WNbGeSi3 in No. 99
functional: DFT-PBEsol
density of states within about 0.2 eV of the Fermi energy: 0.243 states/eV per atom
shear modulus (VRH average): 159.7 GPa
Hill-averaged Young's modulus: 377.6 GPa
elastic constant C11: 327.1 GPa
elastic constant C12: 146.3 GPa
elastic constant C13: 100.2 GPa